DFT results

* iron gold iodide FeAuI4 (I-4, #82): HSE06 computed direct band gap 1.83 eV, computed fundamental gap including spin–orbit effects 1.54 eV